Computed values

formula	space group	method	result
Sc$_4$MgC$_2$Se	P$\bar{6}$m2, No. 187	r²SCAN	field gradient Vzz (Se) 7.31 ×10²¹ V/m²; field gradient's asymmetry (Se) 0.00
C12H14CoN4O4S2	P-1	r²SCAN+rVV10	field gradient Vzz (Co) -15.4 ×10²¹ V/m²; field gradient's asymmetry (Co) 0.30; quadrupole coupling size (Co) 157 MHz; highest NQR line (Co) 33.3 MHz
Ac$_2$Ni$_2$Br	R$\bar{3}$m, No. 166	r²SCAN+rVV10	field gradient Vzz (Ac) -6.50 ×10²¹ V/m²; field gradient's asymmetry (Ac) 0.00; field gradient Vzz (Ni) 3.34 ×10²¹ V/m²; field gradient's asymmetry (Ni) 0.00; quadrupole coupling size (Ni) 13.1 MHz; highest NQR line (Ni) 6.55 MHz
Zr$_4$Bi$_2$AsP	P$\bar{3}$m1, No. 164	r²SCAN	field gradient Vzz (Bi) -14.0 ×10²¹ V/m²; field gradient's asymmetry (Bi) 0.00; quadrupole coupling size (Bi) 143 MHz; highest NQR line (Bi) 23.8 MHz; field gradient Vzz (As) 1.15 ×10²¹ V/m²; field gradient's asymmetry (As) 0.00
Pd$_5$TlSb	P4/mmm, No. 123	r²SCAN	field gradient Vzz (Tl) -1.46 ×10²¹ V/m²; field gradient's asymmetry (Tl) 0.00; field gradient Vzz (Sb) -3.85 ×10²¹ V/m²; field gradient's asymmetry (Sb) 0.00; quadrupole coupling size (Sb) 50.6 MHz; highest NQR line (Sb) 15.2 MHz
La$_2$IrB$_{10}$	Pbam, No. 55	r²SCAN	field gradient Vzz (La) 6.13 ×10²¹ V/m²; field gradient's asymmetry (La) 0.06; quadrupole coupling size (La) 30.5 MHz; highest NQR line (La) 6.54 MHz
FeB$_2$O$_4$	P$\bar{1}$, No. 2	r²SCAN+U	field gradient Vzz (Fe) 17.3 ×10²¹ V/m²; field gradient's asymmetry (Fe) 0.39
GdGaO$_3$	Pnma, No. 62	r²SCAN	field gradient Vzz (Gd) -14.2 ×10²¹ V/m²; field gradient's asymmetry (Gd) 0.04; quadrupole coupling size (Gd) 437 MHz; highest NQR line (Gd) 219 MHz; field gradient Vzz (Ga) 1.51 ×10²¹ V/m²; field gradient's asymmetry (Ga) 0.48
LaTiTaO$_6$	Pna2$_1$, No. 33	r²SCAN	field gradient Vzz (La) 16.3 ×10²¹ V/m²; field gradient's asymmetry (La) 0.15; quadrupole coupling size (La) 81.2 MHz; highest NQR line (La) 17.4 MHz; field gradient Vzz (Ti) -2.07 ×10²¹ V/m²; field gradient's asymmetry (Ti) 0.78
SrYIn$_2$	P4/mmm, No. 123	r²SCAN	field gradient Vzz (In) -3.84 ×10²¹ V/m²; field gradient's asymmetry (In) 0.58; quadrupole coupling size (In) 71.7 MHz; highest NQR line (In) 11.6 MHz
InGa$_3$Sn$_3$	R$\bar{3}$, No. 148	r²SCAN	field gradient Vzz (In) 2.87 ×10²¹ V/m²; field gradient's asymmetry (In) 0.00; quadrupole coupling size (In) 53.5 MHz; highest NQR line (In) 8.92 MHz; field gradient Vzz (Ga) 3.72 ×10²¹ V/m²; field gradient's asymmetry (Ga) 0.99
MgCdTe2	R3m	r²SCAN+rVV10	field gradient Vzz (Mg) 0.068 ×10²¹ V/m²; field gradient's asymmetry (Mg) 0.00; quadrupole coupling size (Mg) 0.327 MHz; highest NQR line (Mg) 0.098 MHz; field gradient Vzz (Cd) -0.105 ×10²¹ V/m²; field gradient's asymmetry (Cd) 0.00
Y2Zn2Si3	Cmcm	r²SCAN	field gradient Vzz (Zn) 2.36 ×10²¹ V/m²; field gradient's asymmetry (Zn) 0.38; quadrupole coupling size (Zn) 6.96 MHz; highest NQR line (Zn) 2.03 MHz
CrH$_2$	I4/mmm, No. 139	r²SCAN	field gradient Vzz (Cr) 3.69 ×10²¹ V/m²; field gradient's asymmetry (Cr) 0.00; quadrupole coupling size (Cr) 13.4 MHz; highest NQR line (Cr) 6.69 MHz; field gradient Vzz (H) -0.04 ×10²¹ V/m²
ErPS4	I41/acd	r²SCAN	field gradient Vzz (P) 0.51 ×10²¹ V/m²; field gradient's asymmetry (P) 0.59
MnPd$_4$Ag$_3$	I4/mmm, No. 139	r²SCAN	field gradient Vzz (Mn) -0.96 ×10²¹ V/m²; field gradient's asymmetry (Mn) 0.00; quadrupole coupling size (Mn) 7.66 MHz; highest NQR line (Mn) 2.30 MHz; field gradient Vzz (Pd) -2.83 ×10²¹ V/m²; field gradient's asymmetry (Pd) 0.76
Rb$_2$Li$_2$CeS$_4$	C2/m, No. 12	r²SCAN+rVV10	field gradient Vzz (Rb) -2.40 ×10²¹ V/m²; field gradient's asymmetry (Rb) 0.11; quadrupole coupling size (Rb) 7.73 MHz; highest NQR line (Rb) 3.87 MHz; field gradient Vzz (Li) -0.05 ×10²¹ V/m²; field gradient's asymmetry (Li) 0.70
Ti$_8$WGa$_2$	C2/m, No. 12	r²SCAN	field gradient Vzz (W) 22.6 ×10²¹ V/m²; field gradient's asymmetry (W) 0.16; field gradient Vzz (Ga) 1.23 ×10²¹ V/m²; field gradient's asymmetry (Ga) 0.75; quadrupole coupling size (Ga) 5.09 MHz; highest NQR line (Ga) 2.77 MHz
Rb$_2$VTe$_2$S	P$\bar{1}$, No. 2	r²SCAN+rVV10	field gradient Vzz (V) 7.82 ×10²¹ V/m²; field gradient's asymmetry (V) 0.29; quadrupole coupling size (V) 9.83 MHz; highest NQR line (V) 2.09 MHz; field gradient Vzz (S) -2.32 ×10²¹ V/m²; field gradient's asymmetry (S) 0.73
TlNF	P2$_1$/c, No. 14	r²SCAN+rVV10	field gradient Vzz (Tl) -14.6 ×10²¹ V/m²; field gradient's asymmetry (Tl) 0.01; field gradient Vzz (N) -11.4 ×10²¹ V/m²; field gradient's asymmetry (N) 0.01; quadrupole coupling size (N) 5.64 MHz; highest NQR line (N) 4.24 MHz
Ra$_2$CaTe$_3$	P$\bar{3}$m1, No. 164	r²SCAN+rVV10	field gradient Vzz (Ra) -5.11 ×10²¹ V/m²; field gradient's asymmetry (Ra) 0.00; field gradient Vzz (Ca) 0.66 ×10²¹ V/m²; field gradient's asymmetry (Ca) 0.00; quadrupole coupling size (Ca) 0.648 MHz; highest NQR line (Ca) 0.139 MHz
In$_3$Sn$_4$Bi	Pmn2$_1$, No. 31	r²SCAN	field gradient Vzz (Bi) 12.0 ×10²¹ V/m²; field gradient's asymmetry (Bi) 0.35; quadrupole coupling size (Bi) 123 MHz; highest NQR line (Bi) 20.3 MHz
MgRh2B2	Fddd	r²SCAN	field gradient Vzz (B) 1.57 ×10²¹ V/m²; field gradient's asymmetry (B) 0.88; quadrupole coupling size (B) 1.54 MHz; highest NQR line (B) 0.864 MHz
CsAgMnTe$_3$	P2$_1$/m, No. 11	r²SCAN+rVV10	field gradient Vzz (Mn) -1.16 ×10²¹ V/m²; field gradient's asymmetry (Mn) 0.58; quadrupole coupling size (Mn) 9.28 MHz; highest NQR line (Mn) 2.63 MHz
Nb$_3$AsTe$_3$	P6$_3$/m, No. 176	r²SCAN	field gradient Vzz (Nb) -1.22 ×10²¹ V/m²; field gradient's asymmetry (Nb) 0.53; quadrupole coupling size (Nb) 9.42 MHz; highest NQR line (Nb) 1.53 MHz; field gradient Vzz (As) 0.26 ×10²¹ V/m²; field gradient's asymmetry (As) 0.00
CsBiP2S6	P21	r²SCAN+rVV10	field gradient Vzz (Cs) -3.77 ×10²¹ V/m²; field gradient's asymmetry (Cs) 0.69; quadrupole coupling size (Cs) 0.312 MHz; highest NQR line (Cs) 0.064 MHz; field gradient Vzz (Bi) -12.6 ×10²¹ V/m²; field gradient's asymmetry (Bi) 0.70
CaMg$_6$Zn$_6$	Immm, No. 71	r²SCAN	field gradient Vzz (Ca) 0.69 ×10²¹ V/m²; field gradient's asymmetry (Ca) 0.53; quadrupole coupling size (Ca) 0.683 MHz; highest NQR line (Ca) 0.142 MHz
Na3La2(BO3)3	Amm2	r²SCAN	field gradient Vzz (La) 11.1 ×10²¹ V/m²; field gradient's asymmetry (La) 0.58; quadrupole coupling size (La) 55.1 MHz; highest NQR line (La) 11.4 MHz
YRhSn$_3$	I4mm, No. 107	r²SCAN	field gradient Vzz (Y) -0.07 ×10²¹ V/m²; field gradient's asymmetry (Y) 0.00; field gradient Vzz (Rh) -2.92 ×10²¹ V/m²; field gradient's asymmetry (Rh) 0.00
KTl2NpCl8	P2/m	r²SCAN+rVV10	field gradient Vzz (K) 1.56 ×10²¹ V/m²; field gradient's asymmetry (K) 0.97; quadrupole coupling size (K) 2.27 MHz; highest NQR line (K) 1.30 MHz; field gradient Vzz (Tl) 12.6 ×10²¹ V/m²; field gradient's asymmetry (Tl) 0.88
La$_2$ZrRh$_4$Sb$_3$	P$\bar{4}$m2, No. 115	r²SCAN	field gradient Vzz (La) 4.65 ×10²¹ V/m²; field gradient's asymmetry (La) 0.50; quadrupole coupling size (La) 23.2 MHz; highest NQR line (La) 4.84 MHz; field gradient Vzz (Zr) 8.05 ×10²¹ V/m²; field gradient's asymmetry (Zr) 0.00
C$_{18}$H$_{18}$O$_4$S$_2$	C2, No. 5	r²SCAN+rVV10	field gradient Vzz (S) -21.7 ×10²¹ V/m²; field gradient's asymmetry (S) 0.84; quadrupole coupling size (S) 36.5 MHz; highest NQR line (S) 20.3 MHz